Computed values

Task: estimate the r²SCAN result for CaMgAl (Pmmn).
Answer: E_form -0.18 eV/atom

Task: estimate the r2SCAN+rVV10 with HSE06 band edges result for SrHg (100) (Pm-3m)/cadmium silicon arsenide (101) (I-42d) (remark: this method failed a lab check: a barrier's change between two metals on one substrate).
Answer: n-SBH 0.447 eV and p-SBH 1.01 eV